Calculated properties

CdBeS2 (space group I-42d), S on Cd's site by DD-RSH-CAM => (+/0) donor level above the valence band 0.99 eV, (+/0) donor level below the conduction band 3.07 eV, (0/-) acceptor level above the valence band 2.50 eV, (0/-) acceptor level below the conduction band 1.56 eV, (-/2-) double acceptor level above the valence band 2.75 eV, (-/2-) double acceptor level below the conduction band 1.32 eV
Ca3Co2Ge7 (space group Cmmm) by r2SCAN => dNN(Co–Ge) 2.30 Å, dNN(Ca–Ge) 2.99 Å
Sr2Nb2O5N (space group P4/mmm) by r2SCAN => wavelength of the dip in reflectivity 660 nm, reflectance at the local minimum of the reflection spectrum 4 %
MgZnSnSe4 (space group I-4), electrons by r²SCAN with spin–orbit coupling => thermoelectric power at 300 K and a carrier density of 1e+18 cm⁻³ -298 uV/K, thermoelectric power at 300 K and a carrier density of 1e+19 cm⁻³ -125 uV/K, thermoelectric power at 300 K and a carrier density of 1e+20 cm⁻³ -37 uV/K
Ce2NpN4 (space group Pbam) by r2SCAN => net magnetic moment μ 0.4 Bohr magnetons per atom
kesterite-type Cu2ZnSnS4 by HSEsol => net magnetic moment μ 0.0 Bohr magnetons per atom
LiAgH2F8 (space group P-1) by r²SCAN+rVV10 shifted to the HSE06 gap => n(0) 1.81, ε∞ 3.28, index of refraction n for 589 nm light 1.90, Δn(λ → ∞) 0.098, double refraction for 589 nm light 0.108, Abbe number (νd) 12
h-BN (space group P63/mmc), Sr on B's site by r²SCAN+rVV10 with HSE06 band edges => zero-phonon transition energy for electron capture by the q = 0 defect 2.94 eV, dFC (electron capture, initial charge state 0) 0.53 eV, luminescence band maximum for radiative capture of an electron by the defect with charge 0 2.41 eV, emission FWHM at 300 K for electron capture in charge state 0 0.59 eV